{"formula": "ScHf3Ti2C", "sg": "R3m", "xc": "r2SCAN meta-GGA", "net moment per formula unit [μB]": 0.00}
{"formula": "RbMn₂RuO₆", "sg": "C2/m", "xc": "r2SCAN meta-GGA", "remark": "the magnetic order is undecided", "net moment per formula unit [μB]": 0.00}
{"formula": "V₅Si₃", "sg": "I4/mcm", "xc": "BLYP", "net moment per formula unit [μB]": 0.00}
{"formula": "Y8AuSc7O16(O2)8", "sg": "Cm", "xc": "r2SCAN meta-GGA", "net moment per formula unit [μB]": 0.00}